Cu2B2SeS3 [C2] / hybrid DFT (HSE06) / calculated band gap 2.57 eV
CsK2I3 [P-3m1, trigonal] / DFT (r2SCAN) / calculated band gap 4.46 eV
Cu2CdGeTe0.4Se3.6 [I-42m, tetragonal], configurationally random alloy / hybrid DFT (HSE06) / calculated band gap 0.83 eV
Ta4Re [I4/m] / v2-sregTM / calculated band gap 0.00 eV